Computed values

## Ca-Ni-Ir compound CaNi4Ir in Cmmm, #65
DFT-r2SCAN results
slope of ln(magnetic moment) vs. ln(volume): 3.62
hydrostatic bulk modulus: 141 GPa

## Ca2Mn3CuGe4 (calcium manganese copper germanide) in P-4m2, #115
DFT-r2SCAN results
slope of ln(magnetic moment) vs. ln(volume): 0.52
hydrostatic bulk modulus: 71.5 GPa

## Zr2VMn3 in R-3m
DFT-r2SCAN results
slope of ln(magnetic moment) vs. ln(volume): 1.50
hydrostatic bulk modulus: 86.1 GPa

## ZnPt3O8 (zinc platinum oxide) in R-3m, #166
r2SCAN+rVV10 results
slope of ln(magnetic moment) vs. ln(volume): 0.02
hydrostatic bulk modulus: 56.4 GPa

## V2WTe6 (vanadium tungsten telluride) in C2/m, #12
r2SCAN+rVV10 results
slope of ln(magnetic moment) vs. ln(volume): 1.52
hydrostatic bulk modulus: 28.1 GPa

## Cr4ZnGaN2 (chromium zinc gallium nitride) in P-6m2, #187
DFT-r2SCAN results
slope of ln(magnetic moment) vs. ln(volume): 0.98
hydrostatic bulk modulus: 140 GPa

## Ta-Fe-Ir-Ga compound TaFeIrGa in F-43m, #216
DFT-r2SCAN results
slope of ln(magnetic moment) vs. ln(volume): 1.96
hydrostatic bulk modulus: 223 GPa

## Hf-Ni-Ru compound HfNi4Ru in F-43m, #216
DFT-r2SCAN results
slope of ln(magnetic moment) vs. ln(volume): 2.11
hydrostatic bulk modulus: 215 GPa

## MnPdAu4 in C2/m
DFT-r2SCAN results
slope of ln(magnetic moment) vs. ln(volume): 0.25
hydrostatic bulk modulus: 140 GPa

## LaMnRuSi2 (lanthanum manganese ruthenium silicide) in I-4m2, #119
DFT-r2SCAN results
slope of ln(magnetic moment) vs. ln(volume): 0.85
hydrostatic bulk modulus: 118 GPa

## Y-Fe-Bi compound Y6FeBi2 in P-62m, #189
r2SCAN+rVV10 results
slope of ln(magnetic moment) vs. ln(volume): 0.65
hydrostatic bulk modulus: 58.7 GPa

## Hf-Ag compound Hf3Ag4 in I4/mmm, #139
DFT-r2SCAN results
slope of ln(magnetic moment) vs. ln(volume): 0.52
hydrostatic bulk modulus: 129 GPa

## LiEu2IrO6 (lithium europium iridium oxide) in P21/c, #14
DFT-r2SCAN results
slope of ln(magnetic moment) vs. ln(volume): 0.15
hydrostatic bulk modulus: 112 GPa

## Sc-Ni-Pt compound Sc2Ni3Pt3 in Pmmm, #47
DFT-r2SCAN results
slope of ln(magnetic moment) vs. ln(volume): 1.23
hydrostatic bulk modulus: 188 GPa

## 2H-NbSe2
r2SCAN+rVV10 results
slope of ln(magnetic moment) vs. ln(volume): 0.80
hydrostatic bulk modulus: 34.7 GPa
lab value: bulk modulus 41 GPa

## CrRhPt14 in P4/mmm
DFT-r2SCAN results
slope of ln(magnetic moment) vs. ln(volume): 6.15
hydrostatic bulk modulus: 255 GPa

## TiRu7O16 (titanium ruthenium oxide) in Immm, #71
DFT-r2SCAN results
slope of ln(magnetic moment) vs. ln(volume): 1.83
hydrostatic bulk modulus: 258 GPa

## AsCr2Te6 in P-31m, #162
r2SCAN+rVV10 results
slope of ln(magnetic moment) vs. ln(volume): 0.78
hydrostatic bulk modulus: 48.3 GPa

## Sc-In compound Sc4In3 in R-3, #148
DFT-r2SCAN results
slope of ln(magnetic moment) vs. ln(volume): 0.37
hydrostatic bulk modulus: 70.6 GPa

## CuAl2O4 (copper aluminum oxide) in Cm, #8
DFT-r2SCAN results
slope of ln(magnetic moment) vs. ln(volume): 0.06
hydrostatic bulk modulus: 205 GPa

## La-Zn-In compound La2ZnIn3 in Cm, #8
DFT-r2SCAN results
slope of ln(magnetic moment) vs. ln(volume): -0.37
hydrostatic bulk modulus: 58.0 GPa

## Zr-Hg compound ZrHg in P4/mmm, #123
DFT-r2SCAN results
slope of ln(magnetic moment) vs. ln(volume): 1.27
hydrostatic bulk modulus: 109 GPa

## Ru2MnSb (ruthenium manganese antimonide) in Fm-3m, #225
DFT-r2SCAN results
slope of ln(magnetic moment) vs. ln(volume): 0.52
hydrostatic bulk modulus: 211 GPa

## Co-Pt compound Co5Pt in Cmmm, #65
DFT-r2SCAN results
slope of ln(magnetic moment) vs. ln(volume): 0.32
hydrostatic bulk modulus: 210 GPa